Simulation summary

According to r²SCAN+rVV10, amorphous Hf50La34Al16 oxynitride with 21% N (remark: a learned potential made the glass) has an optical dielectric constant of 4.62 and a static dielectric constant of 22.5.

According to r²SCAN+rVV10, amorphous Al<sub>0.61</sub>Ca<sub>0.17</sub>B<sub>0.14</sub>Si<sub>0.08</sub>O<sub>1.455</sub> (remark: a learned potential made the glass) has an optical dielectric constant of 2.66 and a static dielectric constant of 7.88.

According to r²SCAN+rVV10, amorphous As<sub>26</sub>S<sub>5</sub>Se<sub>69</sub> (remark: a learned potential made the glass) has an optical dielectric constant of 7.70 and a static dielectric constant of 9.65.

At the r²SCAN+rVV10 level, amorphous Ta<sub>0.57</sub>Ti<sub>0.43</sub>O<sub>2.285</sub> (remark: a learned potential made the glass) shows an optical dielectric constant of 4.77 and a static dielectric constant of 24.8.

At the r²SCAN+rVV10 level, amorphous Sn<sub>0.58</sub>In<sub>0.42</sub>O<sub>1.79</sub> (remark: a learned potential made the glass) shows an optical dielectric constant of 4.36 and a static dielectric constant of 14.9.

At the r²SCAN+rVV10 level, amorphous Si62Al38 oxynitride with 15% N (remark: a learned potential made the glass; the cells have voids) shows an optical dielectric constant of 2.68 and a static dielectric constant of 6.17.

At the r²SCAN+rVV10 level, amorphous Hf<sub>0.8</sub>Al<sub>0.2</sub>O<sub>x</sub>N<sub>y</sub> (N/(N+O) = 0.5) (remark: a learned potential made the glass) shows an optical dielectric constant of 5.57 and a static dielectric constant of 23.0.

At the r²SCAN+rVV10 level, amorphous Ga<sub>0.78</sub>Sn<sub>0.22</sub>O<sub>1.61</sub> (remark: a learned potential made the glass) shows an optical dielectric constant of 3.78 and a static dielectric constant of 12.8.

At the r²SCAN+rVV10 level, amorphous B<sub>0.29</sub>N<sub>0.25</sub>H<sub>0.23</sub>Si<sub>0.23</sub> (1.845 g/cc) (remark: a learned potential made the glass) shows an optical dielectric constant of 5.86 and a static dielectric constant of 7.83.

At the r²SCAN+rVV10 level, amorphous Si<sub>0.71</sub>Y<sub>0.29</sub>O<sub>x</sub>N<sub>y</sub> (N/(N+O) = 0.39) (remark: a learned potential made the glass) shows an optical dielectric constant of 3.45 and a static dielectric constant of 10.1.